First-principles data

Task: estimate the r²SCAN result for Cu3CrS4 (space group P-43m, cubic).
Answer: vibrational entropy (50 K) 24.8 J/(mol K), vibrational entropy (100 K) 73.6 J/(mol K), vibrational entropy (200 K) 164.0 J/(mol K), vibrational entropy (298 K) 231.2 J/(mol K), vibrational entropy (600 K) 362.4 J/(mol K) and vibrational entropy (1000 K) 462.4 J/(mol K)

Q: What does r²SCAN give for PrPdAl (space group P-62m, hexagonal)?
A: The energy above hull is 8 meV/atom, the states at Fermi level is 0.59 per eV per atom, the unenhanced Sommerfeld coefficient is 4.14 mJ/(mol K²) and the density is 7.06 g/cm³.

Q: What does PBEsol+DMFT give for BaNiSn2 (space group R-3m, rhombohedral)?
A: The electronic heat capacity coefficient γ is 4.440 mJ/(mol K²).

Q: What does PBEsol+DMFT give for TiNi4S4 (space group I-42m)?
A: The electronic heat capacity coefficient γ is 36.774 mJ/(mol K²).

Q: What does r²SCAN give for V5Mo2Cr (space group Pbam, orthorhombic)?
A: The energy above hull is 97 meV/atom, the cohesive energy is 4.75 eV/atom, the states at Fermi level is 0.72 per eV per atom, the unenhanced Sommerfeld coefficient is 13.60 mJ/(mol K²) and the density is 7.54 g/cm³.

Q: What does r²SCAN give for Rh2InGe (space group Pmmn, orthorhombic)?
A: The energy above hull is 41 meV/atom, the cohesive energy is 4.79 eV/atom, the states at Fermi level is 0.35 per eV per atom, the unenhanced Sommerfeld coefficient is 3.28 mJ/(mol K²) and the density is 9.51 g/cm³.

Task: estimate the r2SCAN+U result for NiRhIrO6 (space group P-31c, trigonal).
Answer: energy above hull 114 meV/atom, states at Fermi level 0.41 per eV per atom, unenhanced Sommerfeld coefficient 8.73 mJ/(mol K²), density 7.88 g/cm³ and formation energy with spin-orbit coupling -0.918 eV/atom

Q: What does r²SCAN give for Co7NiSi16 (space group Fm-3m, cubic)?
A: The volume at 300 K is 12.68 Å³/atom, the density at 300 K is 5.03 g/cm³, the static bulk modulus is 195 GPa, the bulk modulus at 0 K is 190 GPa, the bulk modulus at 300 K is 187 GPa and the heat capacity at constant pressure at 300 K is 516 J/(mol K).

Q: What does r²SCAN give for AgZrSnS4 (space group Imma, orthorhombic)?
A: The energy above hull is 15 meV/atom, the cohesive energy is 4.34 eV/atom, the states at Fermi level is 0.31 per eV per atom, the unenhanced Sommerfeld coefficient is 5.18 mJ/(mol K²), the density is 4.60 g/cm³ and the formation energy with spin-orbit coupling is -0.964 eV/atom.

Q: What does PBEsol+DMFT give for Pd7Al (space group Fm-3m, cubic) (on the lattice of Ag7Al)?
A: The electronic heat capacity coefficient γ is 28.544 mJ/(mol K²).

Q: What does r2SCAN+rVV10 give for AgGaSnS4 (space group I-4, tetragonal)?
A: The vibrational entropy (50 K) is 37.1 J/(mol K), the vibrational entropy (100 K) is 88.2 J/(mol K), the vibrational entropy (200 K) is 172.2 J/(mol K), the vibrational entropy (298 K) is 232.4 J/(mol K), the vibrational entropy (600 K) is 347.9 J/(mol K) and the vibrational entropy (1000 K) is 435.4 J/(mol K).

Task: estimate the PBEsol+DMFT result for Nb3Te (space group Pm-3n, cubic).
Answer: electronic heat capacity coefficient γ 5.844 mJ/(mol K²)

Task: estimate the r2SCAN+rVV10 result for Re2O5(SO4)2 (space group Pba2).
Answer: vibrational entropy (50 K) 37 J/(mol K), vibrational entropy (100 K) 94 J/(mol K), vibrational entropy (200 K) 209 J/(mol K), vibrational entropy (298 K) 308 J/(mol K), vibrational entropy (600 K) 532 J/(mol K) and vibrational entropy (1000 K) 728 J/(mol K)

Task: estimate the r²SCAN result for orthorhombic PdSn.
Answer: energy above hull 0.0 meV/atom, cohesive energy 4.19 eV/atom, states at Fermi level 0.25 per eV per atom, unenhanced Sommerfeld coefficient 1.16 mJ/(mol K²), density 9.60 g/cm³ and formation energy with spin-orbit coupling -0.498 eV/atom

Task: estimate the r²SCAN result for C14 Laves phase LuRe2.
Answer: vibrational entropy (50 K) 12.3 J/(mol K), vibrational entropy (100 K) 42.0 J/(mol K), vibrational entropy (200 K) 86.1 J/(mol K), vibrational entropy (298 K) 114.6 J/(mol K), vibrational entropy (600 K) 165.9 J/(mol K) and vibrational entropy (1000 K) 204.0 J/(mol K)

Task: estimate the r²SCAN result for Co3B (tricobalt boride) (space group Pnma, orthorhombic).
Answer: energy above hull 36 meV/atom, cohesive energy 5.20 eV/atom, states at Fermi level 0.78 per eV per atom, unenhanced Sommerfeld coefficient 7.36 mJ/(mol K²) and density 8.43 g/cm³
Experiment gives it a Sommerfeld coefficient of 21.148 mJ/(mol K²) and a density of 8.13 g/cm³ (orthorhombic).

Task: estimate the PBEsol+DMFT result for a Co5Pt2(001) slab (space group C2/m, monoclinic) (11.4 Å film).
Answer: electronic heat capacity coefficient γ 147.07 mJ/(mol K²)

Task: estimate the r2SCAN+U result for Sr2FeF7 (space group P21/c, monoclinic).
Answer: vibrational entropy (50 K) 18 J/(mol K), vibrational entropy (100 K) 67 J/(mol K), vibrational entropy (200 K) 171 J/(mol K), vibrational entropy (298 K) 252 J/(mol K), vibrational entropy (600 K) 413 J/(mol K) and vibrational entropy (1000 K) 538 J/(mol K)

Q: What does PET-OMAD-S (machine-learned potential) give for GaAlP2 (space group R3m, rhombohedral)?
A: The entropy at 298.15 K is 99.20 J/(mol K).

Task: estimate the r²SCAN result for Zr6FeTe2 (space group P-62m).
Answer: vibrational entropy (50 K) 28.8 J/(mol K), vibrational entropy (100 K) 108.0 J/(mol K), vibrational entropy (200 K) 234.0 J/(mol K), vibrational entropy (298 K) 317.7 J/(mol K), vibrational entropy (600 K) 471.6 J/(mol K) and vibrational entropy (1000 K) 585.0 J/(mol K)

Task: estimate the r2SCAN+rVV10 result for Si0.87Mg0.13O0.609N0.841 glass (remark: a learned potential made the glass).
Answer: vibrational entropy at 300 K 1.42 k_B per atom and zero-point energy 106 meV/atom

Task: estimate the r²SCAN result for La2Fe4Sb5 (space group Cm).
Answer: energy above hull 97 meV/atom, cohesive energy 4.04 eV/atom, states at Fermi level 0.45 per eV per atom, unenhanced Sommerfeld coefficient 11.8 mJ/(mol K²), density 7.19 g/cm³ and formation energy with spin-orbit coupling -0.473 eV/atom

Q: What does r²SCAN give for La2PdAl2 (space group C2/m)?
A: The energy above hull is 68 meV/atom, the cohesive energy is 4.45 eV/atom, the states at Fermi level is 0.73 per eV per atom, the unenhanced Sommerfeld coefficient is 8.65 mJ/(mol K²) and the density is 6.01 g/cm³.

Task: estimate the r²SCAN result for crystalline Pd2Al.
Answer: volume change on forming from the elements -5.98 %, heat of formation -242.7 kJ/mol, energy above competing phases -15.6 kJ/mol, Young's modulus 156 GPa, bulk modulus 174 GPa and shear modulus 58 GPa